First-principles data

Calculations on niobium(IV) carbide (space group F-43m) with PET-MAD-S 1.6 (machine-learned potential) yield a unit cell volume (Z = 4) of 113.0 Å³.
Calculations on hafnium germanate (space group Cmmm) with DFT-HSE06 yield a cell volume of 130.1 Å³ and a number of formula units Z of 2.
With DFT-r2SCAN, we obtain for B2 CeHg a unit-cell volume of 57.30 Å³, a number of atoms in the cell of 2 and a volume per atom of 28.65 Å³.
Calculations on Ho2CoGa10 (space group I4/mmm) with DFT-PBE yield a cell volume V (26 atoms) of 489.6 Å³ and a volume per atom of 18.83 Å³.
With DFT-PBEsol, we obtain for palladium(II) oxide chloride (space group I4₁/amd) a volume of the conventional unit cell (20 atoms) of 392.6 Å³.
With PBE+D3(BJ), we obtain for TiMo2ReS8 (space group P3m1) a conventional cell volume of 208.8 Å³ and a number of atoms in the cell of 12.
With SevenNet-0 (machine-learned potential), we obtain for NbVO₅ (space group Ama2) a unit cell volume of 595.5 Å³ and a number of formula units Z of 4.
With DFT (LDA), we obtain for rutile magnesium difluoride a cell volume (Z = 2) of 63.95 Å³ and a volume per atom of 10.66 Å³.
Calculations on rock-salt zirconium monocarbide (space group Fm-3m) with DFT-PBE yield a volume of the conventional unit cell (Z = 4) of 104.4 Å³ and a volume per atom of 13.05 Å³.
With DFT-PBEsol, we obtain for gallium(III) antimonide (space group I-4m2) a volume of the unit cell (4 atoms) of 91.38 Å³ and a volume per atom of 22.84 Å³.
Calculations on NiV2O6 (space group C2/c) with r2SCAN+U yield a unit cell volume of 472.0 Å³ and a number of atoms in the cell of 36.
With DFT-PBEsol, we obtain for LaYO3 (space group P-3m1) a volume of the conventional unit cell (Z = 2) of 146.2 Å³.
With PBE+D3(BJ), we obtain for calcium dichloride (space group R-3m) a conventional cell volume (hexagonal axes, 9 atoms) of 244.5 Å³.
Calculations on Ba4Bi2O9 (space group P-3m1) with DFT-r2SCAN yield a volume of the conventional unit cell (15 atoms) of 269.7 Å³.
Calculations on K₃CuC₄ (space group R-3m) with DFT-r2SCAN yield a volume of the unit cell (hexagonal axes) of 571.2 Å³ and a number of formula units Z of 3.
Calculations on HfS (space group P63/mmc) with AM05+SOC yield a unit-cell volume of 65.42 Å³ and a number of formula units Z of 2.